Calculated properties

| Compound | Symmetry | Case | Theory | Result |
|---|---|---|---|---|
| Na4Sn3S8 | C2/c | - | r2SCAN | band gap pressure coefficient 112 meV/GPa; calculated dE_g/d ln V -3.32 eV; calculated change in the smallest direct energy gap per unit volumetric strain -2.31 eV; bulk modulus −V(∂P/∂V) 29.8 GPa |
| Hf2V4Zn3C3 | C2/c | - | r2SCAN | minimum vanadium–carbon bond distance d_min 1.99 angstrom; minimum hafnium–carbon bond distance d_min 2.28 angstrom; shortest Zn–Zn bond length 2.60 angstrom |
| LiMoS2 | P-1 | - | HSE06 | ion-clamped dielectric constant 11.4; RI 3.38; optical birefringence 1.480; sub-bandgap reflectance 0.296; electronic polarizability α_e 11.4 Å³ per formula unit |
| Ag₂PdCoF₆(110) surface | P1̄, #2 | d_slab = 12.8 Å | EV93 | highest spin moment of any atom 2.966 μ_B |
| YCoNi | Imma | - | r2SCAN | plasma frequency 2.27 eV; Fermi velocity v_F (rms) 2.11 ×10⁵ m/s; electrical resistivity times electron MFP 21.7 ×10⁻¹⁶ Ω m²; smallest intraband plasma frequency 2.16 eV; largest principal value of ω_p 2.34 eV; electrical resistivity times electron mean free path (ρ·λ) for transport along the best axis 21.3 ×10⁻¹⁶ Ω m² |
| Sc₆Tl₂InS₃ | C2/m, #12 | - | r2SCAN | average volume per atom 21 Å³/atom |
| K2CuPt2O6 | C2/m | - | r2SCAN | electron effective mass m* 33.00 m_e |
| Y4RuIr | C2/c | - | r2SCAN | Ru-site V_zz -14.7 ×10²¹ V/m²; asymmetry parameter η of the Ru EFG tensor 0.16; Ru quadrupolar coupling magnitude 164 MHz; highest Ru NQR frequency 48.9 MHz |